Compound & Space group & Case & Method & Remark & Result \\
\hline
Sc$_{2}$TeSe$_{2}$ & Immm & Zr$_\text{Sc}$ center & r2SCAN+rVV10 with HSE06 band edges & - & luminescence band width at 300 K for capture of a hole by the defect with charge 0 0.24 eV \\
Mg2Al4Si5O18 & Cccm & B on Si's site, site 4a at 0 0 0.25 & r2SCAN with HSE06 band edges & further charges may be stable & emission linewidth at 300 K for electron capture by the 0 charge state 0.89 eV \\
RbKS & Pnma & Rb vacancy & r2SCAN+rVV10 with HSE06 band edges & further charges may be stable & emission linewidth at 300 K for electron capture by the 0 charge state 0.41 eV \\
Zr5Ti7O24 & Pc & Eu on Zr's site, site 2a at 0.78 0.25 0.72 & r2SCAN with HSE06 band edges & further charges may be stable & luminescence band width at 300 K for capture of a hole by the defect with charge -2 0.45 eV \\